We ran r²SCAN on Bi₂MgPtO₆ in P2₁/c, no. 14 and found that its mean Bader charge (Bi) is 1.94 e, its mean Bader charge (Mg) is 1.76 e, its mean Bader charge (Pt) is 1.57 e and its mean Bader charge (O) is -1.20 e. When NaGaO₂ (sodium metagallate) in Pna2₁, no. 33 (for T = 300 K) is calculated with r²SCAN, the frequency below which heat is carried (50%) is 62 cm-1 and the frequency below which heat is carried (90%) is 178 cm-1. When AuGeSb in P3m1, no. 156 (lattice fixed to that of AuGeAs) is calculated with PET-OMat-S (machine-learned potential) (remark: doubtful: it relaxed to a cell whose proportions differ from the given one's by over 8%), the lowest optical phonon at the zone centre (negative if imaginary) is 132.9 cm⁻¹. We ran HSE on Ba5Ru2O10 in P63/mmc and found that its calculated least direct gap is 2.34 eV. When the Ba 3d core level of CaAl2Si2-type BaMg2As2 in P-3m1 (reference: barium, in space group 229) is calculated with r²SCAN, the binding energy from the valence band top is 779.52 eV, the binding energy shift is -0.98 eV, the initial state part of the shift is -2.04 eV and the screening part of the shift is 1.06 eV. When F on O's site next to N on O's site in rhombohedral LaAlO3 in R-3c is calculated with HSE, the binding energy (positive if they attract) (F_O(+1) + N_O(+4) → F_O–N_O(+5)) is -0.21 eV, the binding energy (positive if they attract) (F_O(+1) + N_O(+3) → F_O–N_O(+4)) is -0.41 eV, the binding energy (positive if they attract) (F_O(+1) + N_O(0) → F_O–N_O(+1)) is 0.13 eV and the binding energy (positive if they attract) (F_O(+1) + N_O(-1) → F_O–N_O(0)) is 0.20 eV. We ran r²SCAN shifted to the HSE06 gap on CsSc(CO₃)₂ in C2/c, no. 15 and found that its onset of direct absorption at 1 per μm is 6.00 eV, its calculated onset above band gap is 0.53 eV, its onset of direct absorption at 10 per μm is 6.61 eV, its direct absorption at 589 nm is 0.00 per μm and its efficiency of an ideal solar cell 0.5 μm thick by direct absorption is 0.0 %. We ran r²SCAN+rVV10 and r²SCAN on CdS (cadmium monosulfide) in R3m, no. 160 and found that its electron Frohlich coupling is 0.531, its electron polaron binding is 20 meV, its electron polaron mass is 0.17 m_e, its hole Frohlich coupling is 1.27, its hole polaron binding is 48 meV and its hole polaron mass is 1.3 m_e. When Ag₂W₂O₇ (silver pyrotungstate) in P-1, no. 2 is calculated with r²SCAN, the elastic constant (C44) is 32.1 GPa, the elastic constant (C55) is 29.9 GPa, the elastic constant (C66) is 21.7 GPa, the elastic constant (C14) is 11.1 GPa, the elastic constant (C15) is 7.3 GPa and the elastic constant (C16) is 3.0 GPa. When CaAl2TaS6 in P1 is calculated with r²SCAN (remark: the magnetic order is undecided), the magnetic moment is 0.02 μB per atom. When Li5UO6 in C2/m is calculated with r²SCAN, the formation energy is -2.45 eV per atom. We ran r²SCAN on BaBeUN₃ in P2₁/m, no. 11 and found that its magnetic moment is 0.00 μB per atom. We ran r²SCAN on La₂Zn₄InSi₃ in P-4m2, no. 115 and found that its interband ε2 (0.5 eV) is 45, its interband ε2 (0.75 eV) is 49, its interband ε2 (1 eV) is 42, its interband ε2 (1.25 eV) is 30, its interband ε2 (1.5 eV) is 26 and its interband ε2 (2 eV) is 25. We ran r²SCAN on Sr₂IrPd₃Ge₄ in P-4m2, no. 115 and found that its volume is 19.4 Å³ per atom. When MgCrO3 in P-1 is calculated with r²SCAN+U and HSE06, the static dielectric constant is 15.3. We ran mBEEF on Ti₃NbMn₄ in Pmmm, no. 47 and found that its density of states within about 0.4 eV of the Fermi level is 1.098 states/eV per atom. We ran r²SCAN on Rh₂Ir₇Pt in P-1, no. 2 and found that its states at Fermi level with spin-orbit coupling is 1.04 per eV per atom and its cohesive energy with spin-orbit coupling is 6.04 eV/atom. When a fluorine-on-selenium substitution in BaSe₂ (barium diselenide) in C2/c, no. 15 is calculated with HSE, the transition level above valence band (+1/0) is 0.45 eV, the transition level below conduction band (+1/0) is 1.19 eV, the transition level above valence band (0/-1) is 0.61 eV and the transition level below conduction band (0/-1) is 1.03 eV. When A-type lanthanum sesquioxide (partner: Al(001)) is calculated with r²SCAN, the work of adhesion to Al(001) by r2SCAN is 0.81 J/m², the wetting ratio with Al(001) by r2SCAN is 0.38 and the energy of the interface with Al(001) by r2SCAN is 1.07 J/m². We ran r²SCAN+rVV10 on CeSnOSe2 in P4/nmm and found that its magnetic moment is 0.12 μB per atom. We ran r²SCAN on CaPt₁₂B₆ in R-3m, no. 166 and found that its permittivity at 633 nm (ε1) is 1.4 and its permittivity at 633 nm (ε2) is 19. We ran r²SCAN on USi₃ (uranium trisilicide) in Pm-3m, no. 221 and found that its states at Fermi level with spin-orbit coupling is 0.72 per eV per atom. When MgNiRhZn in F-43m, no. 216 is calculated with r²SCAN, the volume is 13.2 Å³ per atom. When W in contact with AlGaSb₂(110) is calculated with r²SCAN with HSE06 band edges (remark: this method failed a lab check: a barrier's change between two contacts on one III–V crystal; this method failed a lab check: a barrier's change between two nitrides or other such compounds on Si or Ge), the electron barrier is 0.322 eV and the hole barrier is 0.525 eV. When cubic Ge(110) on top of MgAgAs-type HoAuSn(110) is calculated with r²SCAN+rVV10, the work of separation is 1.94 J/m², the shortest distance across is 2.62 Å and the interface dipole is 0.728 eV. We ran r²SCAN on YScCu2Ge2 in P-3m1 and found that its states at the Fermi level is 0.29 per eV per atom. We ran r²SCAN+rVV10 on the (032) surface of Na2ZnGeO4 in Pc (remark: may be polar) and found that its surface energy is 0.88 J/m². We ran r²SCAN+rVV10 with HSE06 band edges on an orthorhombic V₂B₃(010)/hexagonal MoTe₂(0001) Schottky contact (remark: this method failed a lab check: a barrier's change between two metals on one substrate) and found that its electron barrier is 0.34 eV and its hole barrier is 0.86 eV. We ran HSE06+SOC on holes in LaY2TaO7 in Cmcm and found that its Seebeck coefficient at 300 K (doping 1e+18 per cm³) is 578 μV/K, its Seebeck coefficient at 300 K (doping 1e+19 per cm³) is 381 μV/K, its Seebeck coefficient at 300 K (doping 1e+20 per cm³) is 191 μV/K and its Seebeck coefficient at 300 K (doping 1e+21 per cm³) is 62 μV/K. When PtSr on amorphous HfO2 is calculated with r²SCAN (remark: a learned potential made the glass; this method failed a lab check: effective work function on HfO₂), the effective work function is 3.44 eV. When SrMgAl₄ in P6/mmm, no. 191 is calculated with r²SCAN, the shear modulus is 25.6 GPa, the Young's modulus is 65.1 GPa, the Poisson ratio is 0.27, the density is 2.71 g/cm³, the hydrostatic bulk modulus is 47.2 GPa and the universal anisotropy index is 0.19. When CsK₂TiBr₆ in P1, no. 1 is calculated with HSE, the sizes of the largest moments within atomic spheres (Ti) is 0.88 μB.